Calculated properties

Q: What does r2SCAN+rVV10 give for Fm-3m Ag(110) on P63/mmc MoTe2(0001), fit 2 (remark: this method failed a lab check: work of separation)?
A: The work of separation is 0.834 J/m2.

Task: estimate the r2SCAN+rVV10 result for Cu(111) on TaB(111) (CrB structure).
Answer: work of separation 3.77 J/m2, work of adhesion (limited to the metal's work of cohesion) 3.71 J/m2, wetting angle θ 0 degrees and interfacial spacing d 1.70 Å

Task: estimate the r2SCAN+rVV10 result for bilayer RhTeCl.
Answer: work of separation 0.293 J/m2, shear stiffness 20.6 GPa/nm and van der Waals gap (nucleus to nucleus) 3.055 Å

Task: estimate the r2SCAN+rVV10 result for Pnma PtSi(100) on Pmc21 ScAlN2(100) [wurtzite (11-20)] (remark: this method failed a lab check: work of separation).
Answer: work of separation 3.01 J/m2